First-principles data

Q: What does GGA-PBEsol give for TaW4Mo5 (space group P4/mmm, #123)?
A: The unit cell volume is 156.7 Å³ and the number of atoms in the cell is 10.

Q: What does PET-OMat-S (machine-learned potential) give for C4H14F2CoN2O6 (space group P21/c, #14)?
A: The unit cell volume is 531.6 Å³, the number of formula units Z is 2 and the volume per atom is 9.166 Å³.